Calculations on rock-salt indium nitride (Fm-3m, #225) with hybrid DFT (HSE06) yield a conventional cell volume of 100.0 Å³ and a number of atoms in the cell of 8.
With DFT (PBE), we obtain for Li2Mn5F12 (C2/m) a conventional cell volume (38 atoms) of 502.0 Å³ and a volume per atom of 13.21 Å³.
With r²SCAN+rVV10, we obtain for Pb(OH)2 (Fdd2) a unit cell volume of 501.2 Å³ and a number of formula units Z of 8.
With HSE06+D3, we obtain for Ga2 O6 Sr3 (I4/mmm, #139) a conventional cell volume (22 atoms) of 289.7 Å³ and a volume per atom of 13.17 Å³.
Calculations on ordered In0.25Al0.75N (Pm, #6) with DFT (PBEsol) yield a unit cell volume (8 atoms) of 92.92 Å³.
Calculations on Ir3 Mo1 Ti4 (I4/mmm, #139) with DFT (PBEsol) yield a unit cell volume (16 atoms) of 234.3 Å³.
With DFT (PBEsol), we obtain for B1 Ge1 Li1 O4 (I-4, #82) a unit cell volume (Z = 2) of 140.3 Å³ and a volume per atom of 10.02 Å³.
With PET-OMAD-S (machine-learned potential), we obtain for Be1 Cu1 Ga1 Se3 (Cm, #8) a cell volume V of 237.8 Å³, a number of atoms in the cell of 12 and a volume per atom of 19.82 Å³.